{"compound": "strontium silver sulfide (SrAg2S2)", "space_group": "P-3m1", "method": "r2SCAN", "magnetic moment per atom [μB per atom]": 0.0}